Simulation summary

Task: estimate the r²SCAN+U result for K<sub>5</sub>Np<sub>2</sub>F<sub>12</sub> (P-1).
Answer: spin polarisation of current 100 %

Task: estimate the r2SCAN meta-GGA result for RbFeVSe<sub>3</sub> (P2<sub>1</sub>/m).
Answer: spin polarisation of current -44 %

Task: estimate the r²SCAN+rVV10 result for Ag<sub>2</sub>TaF<sub>8</sub> (C2/m).
Answer: spin polarisation of current -100 %

Q: What does r2SCAN meta-GGA give for K<sub>2</sub>Zn<sub>3</sub>AlF<sub>12</sub> (R-3m)?
A: The spin polarisation of current is -42 %.